Simulation summary

Q: What does HSE06+BSE give for La₄PtO₈ in Cmmm, no. 65 (remark: doubtful)?
A: The binding energy of the lowest direct exciton is 1.212 eV.

Q: What does HSE06+D3(BJ) give for an Ir-for-Sn substitution in 1T-SnSe₂ (1 in 9) (remark: doubtful: it includes the strain energy of another functional's geometry)?
A: The substitution energy is 0.23 eV.

Task: estimate the SCAN0 result for TiAs₂O₆Br₂ in P-3, no. 147 (remark: doubtful: the cells may differ in a second way, such as a distortion that only some of them made, so their differences needn't come from the stated change).
Answer: calculated smallest direct gap 3.772 eV

Task: estimate the r2SCAN meta-GGA result for CaMg₃Ag in Cmmm, no. 65.
Answer: states at the Fermi level per eV per atom of its element (Ca 3d) 0.67 and states at the Fermi level per eV per atom of its element (Ag 4d) 0.023

Task: estimate the r2SCAN+SOC result for Dy2O2Te in I4/mmm.
Answer: undoped conductivity over relaxation time (900 K) 0.0048 ×10¹⁸ per Ω m s

Q: What does r2SCAN+rVV10 with HSE06 band edges give for a film of Ir(111) on ThO₂(110)?
A: The electron barrier is 3.51 eV.

Q: What does r2SCAN meta-GGA give for Sc₃Sb₂P in Fddd, no. 70?
A: The states at the Fermi level is 0.15 per eV per atom.

Task: estimate the r2SCAN+rVV10 result for the (0001) surface of As9F in P-3.
Answer: surface energy 0.13 J/m²

Task: estimate the r2SCAN meta-GGA result for Ba4CaAg in P4/mmm.
Answer: density 3.77 g/cm³

Task: estimate the r2SCAN+rVV10 result for C₇H₈KNO₃ in P2₁/c, no. 14.
Answer: bulk modulus 16 GPa

Q: What does HSE06 hybrid DFT give for Sc3ZnIn3Si2 in P-62m?
A: The calculated band gap is 0.00 eV.

Q: What does r2SCAN meta-GGA give for CaNi4As2 in P42/mnm?
A: The colour CIELAB (L*) is 77, the colour CIELAB (a*) is -1, the colour CIELAB (b*) is 5 and the colour CIELAB (C*) is 5.

Task: estimate the DFT (PBEsol) result for BaPt₂B₂C in I4/mmm, no. 139 (remark: without LO-TO splitting).
Answer: top optical phonon 1254 cm⁻¹

Task: estimate the PET-MAD-S 1.6 (machine-learned potential) result for Hg₃CdSe₂Te₂ in R3m, no. 160.
Answer: lowest optical phonon at the zone centre (negative if imaginary) 16.11 cm⁻¹

Q: What does r2SCAN and HSE06 give for Lu₂MnS₄ in Fd-3m, no. 227?
A: The static permittivity is 12.1.

Q: What does r2SCAN meta-GGA give for Ba₃Cu₂Al₉ in Immm, no. 71?
A: The volume is 23.4 Å³ per atom.

Task: estimate the r2SCAN meta-GGA result for a (101)-oriented NaVS₂ surface in I-42d, no. 122.
Answer: surface energy 0.46 J/m²

Q: What does r2SCAN meta-GGA give for Ta₄FeP in P4/mcc, no. 124 (remark: metallic, and in good metals electrons carry most of the heat)?
A: The bulk over shear modulus is 1.94, the longitudinal sound speed is 5.19 km/s, the transverse sound speed is 2.87 km/s, the mean sound speed is 3.20 km/s, the Debye temperature is 381 K and the minimum lattice thermal conductivity is 0.97 W/(m K).

Q: What does HSE06 hybrid DFT give for FeAuBr₅ in C2/c, no. 15?
A: The sizes of the largest moments within atomic spheres (Fe) is 3.87 μB, the sizes of the largest moments within atomic spheres (Au) is 0.18 μB and the sizes of the largest moments within atomic spheres (Br) is 0.16 μB.

Q: What does r2SCAN+rVV10 with HSE06 band edges give for Cr₃C₂(001) on a BaWO₄(001) substrate (remark: this method failed a lab check: a barrier's change between two metals on one substrate)?
A: The electron barrier is 1.61 eV and the hole barrier is 4.61 eV.

Q: What does r2SCAN+rVV10 give for SrAuSbTe3 in P21/m?
A: The mean electron mass is 0.28 electron masses.

Q: What does HSE06 hybrid DFT give for beta-SbBr₃?
A: The calculated least direct gap is 3.91 eV, the calculated band gap with spin-orbit coupling is 3.67 eV and the calculated least direct gap with spin-orbit coupling is 3.78 eV.

Task: estimate the HSE06+SOC result for ZnSnAsP in R3m, no. 160.
Answer: undoped Seebeck coefficient (a, 300 K) -509 μV/K, undoped Seebeck coefficient (a, 600 K) -247 μV/K, undoped Seebeck coefficient (a, 900 K) -166 μV/K, undoped Seebeck coefficient (c, 300 K) -830 μV/K, undoped Seebeck coefficient (c, 600 K) -456 μV/K and undoped Seebeck coefficient (c, 900 K) -373 μV/K

Q: What does G₀W₀@r2SCAN give for Cs₄HgCdSn₂ in C2/m, no. 12?
A: The electrons' onset of fast impact ionisation by G0W0 is 2.5 eV, the holes' onset of fast impact ionisation by G0W0 is 1.3 eV, the lifetime of electrons 15 eV above the conduction bottom by G0W0 is 0.52 fs and the calculated band gap by G0W0, as the ionisation rates use it is 0.71 eV.

Q: What does r2SCAN+rVV10 give for Sn5Se4S in I4/mmm?
A: The absorption of a small sphere in water (400 to 700 nm) is 8.5 μm²/μm³ and the absorption of a small sphere in water (700 to 1350 nm) is 2.2 μm²/μm³.

Q: What does r2SCAN+U shifted to the HSE06 gap give for BaMn₈O₁₆ in P2/c, no. 13?
A: The refractive index at 589 nm (at 26° from a) is 2.62, the refractive index at 589 nm (along b) is 2.85 and the refractive index at 589 nm (at 17° from c) is 3.28.

Task: estimate the r2SCAN meta-GGA result for MgPtZn₃ in P2₁/m, no. 11.
Answer: elastic constant (C11) 165 GPa, elastic constant (C12) 59.0 GPa, elastic constant (C13) 76.8 GPa, elastic constant (C22) 161 GPa, elastic constant (C23) 46.4 GPa and elastic constant (C33) 129 GPa

Task: estimate the r2SCAN+rVV10 result for Pb₂PaBr₈ in C2/m, no. 12.
Answer: electron density of states mass 8.5 m_e, effective density of conduction states at 300 K 6.2e+20 per cm³, distance to the next conduction band of its spin 0.04 eV, distance to the conduction bottom of the other spin 0.21 eV, hole density of states mass 18 m_e and effective density of valence states at 300 K 2e+21 per cm³

Task: estimate the r2SCAN meta-GGA result for SrPd₂In₂ in I4/mmm, no. 139.
Answer: mean Bader charge (Sr) 1.43 e, mean Bader charge (Pd) -0.89 e and mean Bader charge (In) 0.18 e

Task: estimate the r2SCAN+U result for KCoAsO4 in R-3.
Answer: hole mass (in the ab plane) 7.9 m_e

Task: estimate the r2SCAN+rVV10 result for melt-quenched amorphous 37.6Al₂O₃–49.6HfO₂–12.8Y₂O₃ (mol%) (remark: a learned potential made the glass; this method failed its lab check; its conductivities tend to be low).
Answer: Allen-Feldman thermal conductivity (600 K) 1.09 W/(m K)

Q: What does HSE06+SOC give for BiSb₃Te₆ in R3m, no. 160?
A: The undoped Seebeck coefficient with scattering by density of states (600 K) is -84 μV/K and the undoped Seebeck coefficient with scattering by density of states (900 K) is -78 μV/K.